C9H12Cl2CuN4 (P-1) by r²SCAN+rVV10 => effective hole mass 19° away from the [1−1−1] direction 7.3 m_e, effective hole mass 11° away from the [11−1] direction 16 m_e, effective hole mass 11° away from the [101] direction 32 m_e
ReCa3O6 (P21/c) by DFT (r2SCAN) => hole mass 4° off the c-axis 3.6 m_e, hole mass along the b-axis 5.5 m_e, hole effective mass at 4° from the normal to the bc plane 22 m_e
Ca2AgTaO6 (P21/m) by DFT (r2SCAN) => m*_h (∥ [10−1]) 0.64 m_e, m*_h (∥ [101]) 3.6 m_e, hole mass along the b-axis 17 m_e
CuSbAsO6 (C2/c) by DFT (r2SCAN) => hole effective mass at 10° from the c* axis 2.8 m_e, hole mass along the b-axis 3.2 m_e, hole effective mass m_h* at 10° from [100] 4.1 m_e
SnYF7 (P21) by DFT (r2SCAN) => hole mass along the b-axis 6.7 m_e
ZnRaAsF (P4/nmm) by DFT (r2SCAN) => m* of holes parallel to the (001) plane 0.32 m_e
NiK2S2 (Immm) by DFT (r2SCAN) => a-axis hole mass m_h,a 1.2 m_e, hole mass along the b-axis 4.2 m_e
Tl2RaS2 (R-3m) by r²SCAN+rVV10 => m* of holes parallel to the (001) plane 0.53 m_e, c-axis hole mass m_h,c 0.35 m_e
FeThAsN (P4/nmm) by DFT (r2SCAN) => m* of holes parallel to the (001) plane 0.45 m_e, c-axis hole mass m_h,c 14 m_e
Tc2AcO8Br (C2/m) by DFT (r2SCAN) => a-axis hole mass m_h,a 12 m_e, hole mass along the b-axis 29 m_e
arsenopyrite-type OsAsS by DFT (r2SCAN) => hole mass along the b-axis 0.67 m_e, hole effective mass m_h* at 9° from [100] 1.4 m_e, hole effective mass at 9° from the c* axis 2.7 m_e
Au2CuF12 (C2/c) by DFT (r2SCAN) => hole effective mass at 20° from the c* axis 15 m_e, hole mass along the b-axis 37 m_e
OsTb4Cl4 (C2/c) by r²SCAN+rVV10 => c-axis hole mass m_h,c 0.64 m_e, hole mass along the b-axis 8.5 m_e, a-axis hole mass m_h,a 8.7 m_e
Pu3MgTl2O12 (C2/m) by DFT (r2SCAN) => hole mass along the b-axis 2.4 m_e
Al10Si2O19 (Cmc21) by DFT (r2SCAN) => c-axis hole mass m_h,c 4.3 m_e, a-axis hole mass m_h,a 8.3 m_e
V2TiLi3O6 (P-1) by r²SCAN+U => effective hole mass 10° away from the [110] direction 6.8 m_e, effective hole mass 13° away from the [10−1] direction 12 m_e, effective hole mass 24° away from the [1−11] direction 15 m_e